DFT results

formula & space group & theory & remark & result \\
\hline
InGa5AlSb7 & No. 160 & r2SCAN+SOC & - & unit-cell volume (hexagonal axes, 42 atoms) 1253 Å³ \\
ThPtSi & No. 194 & r2SCAN meta-GGA & - & unit-cell volume (6 atoms) 128.0 Å³ \\
MgCdSeS & No. 156 & r2SCAN+rVV10 & - & volume of the unit cell 101.7 Å³; number of formula units Z 1; volume per atom 25.42 Å³ \\
ErCd3 & Cmcm & r2SCAN meta-GGA & - & conventional cell volume 364.6 Å³; number of atoms in the cell 16 \\
Zr6SiSb2 & No. 189 & GGA-PBEsol & - & unit cell volume (Z = 1) 189.7 Å³ \\
V2OsC & No. 194 & r2SCAN meta-GGA & - & unit cell volume (8 atoms) 90.88 Å³ \\
Cd2BiPO6 & No. 36 & HSE06 hybrid DFT & - & cell volume V 542.3 Å³; number of atoms in the cell 40 \\
Ca3La2Ag3NbF18 & No. 6 & r2SCAN meta-GGA & - & unit cell volume (Z = 1) 359.9 Å³ \\
Ca2MgZn & No. 63 & r2SCAN meta-GGA & - & unit cell volume 446.9 Å³; number of formula units Z 4; volume per atom 27.93 Å³ \\
V3WSi2C2 & No. 156 & r2SCAN meta-GGA & - & conventional cell volume (8 atoms) 93.02 Å³; volume per atom 11.63 Å³ \\
Cu2ZnSiTe2Se2 & P1 & HSE06 hybrid DFT & - & cell volume 193.1 Å³; number of formula units Z 1 \\
yttrium iron garnet (Y3Fe5O12) & - & r2SCAN+U & - & cell volume (160 atoms) 1904 Å³ \\
Mn2Si & F-43m & r2SCAN meta-GGA & - & unit cell volume 181.7 Å³; number of formula units Z 4 \\
CaTlSbBr3Cl3 & P1 & GGA-PBEsol & - & cell volume V 302.5 Å³; number of formula units Z 1 \\
FeCo3Ga2 & P4/mmm & r2SCAN meta-GGA & - & unit-cell volume (Z = 1) 69.72 Å³ \\
BaCaLi2P2 & No. 164 & r2SCAN meta-GGA & - & unit-cell volume 132.1 Å³; number of atoms in the cell 6 \\
BiMgSbO6 & No. 102 & r2SCAN meta-GGA & - & volume of the conventional unit cell (18 atoms) 215.3 Å³ \\
cubic RbPbI3 & Pm-3m & GGA-PBE & - & cell volume (5 atoms) 261.3 Å³ \\
CdSnCuO3 & No. 25 & MACE-MPA-0 (machine-learned potential) & - & conventional cell volume (Z = 2) 220.6 Å³ \\
CdCo3O4 & No. 6 & GGA-PBEsol & not the ground state & unit cell volume 95.67 Å³; number of formula units Z 1 \\
PdAu2 & No. 12 & SevenNet-l3i5 (machine-learned potential) & - & cell volume 206.1 Å³; number of atoms in the cell 12 \\
ordered In0.5Ga0.5As & No. 74 & r2SCAN meta-GGA & - & volume of the conventional unit cell 673.4 Å³; number of atoms in the cell 32 \\
MgYNiCu & No. 216 & DFT-LDA & - & cell volume V (16 atoms) 260.4 Å³; volume per atom 16.27 Å³ \\
L21 Fe2GaV & - & HSE06 hybrid DFT & - & conventional cell volume (Z = 4) 179.7 Å³; volume per atom 11.23 Å³ \\
tetragonal LaNbO4 & - & PET-OMAD-S+D3(BJ) (machine-learned potential) & - & unit-cell volume 334.0 Å³; number of atoms in the cell 24 \\
Li2Cu2CoO5 & No. 12 & r2SCAN+U & - & cell volume V 169.4 Å³; number of atoms in the cell 20; volume per atom 8.470 Å³ \\
Rb2AuCl & Fm-3m & HSE06 hybrid DFT & - & unit cell volume 556.9 Å³; number of formula units Z 4; volume per atom 34.81 Å³ \\
Hg2GeSe4 & I-42m & HSE06 hybrid DFT & - & unit cell volume (Z = 2) 403.9 Å³ \\
wurtzite HgTe & No. 186 & r2SCAN+rVV10 & - & unit-cell volume (4 atoms) 139.2 Å³ \\
CrVBr4 & No. 15 & r2SCAN+U+rVV10 & - & unit-cell volume (Z = 4) 624.7 Å³ \\
α-GeS & - & DFT-LDA & - & volume of the conventional unit cell 151.6 Å³; number of atoms in the cell 8 \\
LiICl2 & No. 194 & PET-OMAD-S (machine-learned potential) & - & volume of the conventional unit cell 205.1 Å³; number of atoms in the cell 8 \\